Calculated properties

Calculations on α-CuI2O6 (at 300 K) with r2SCAN yield a force from third-order IFCs as % of that from second-order IFCs at classical thermal displacements of 17, a % of heat-carrying phonon scattering from 4ph processes of 14 and a Wigner coherence term as a percentage of total κ_L of 20.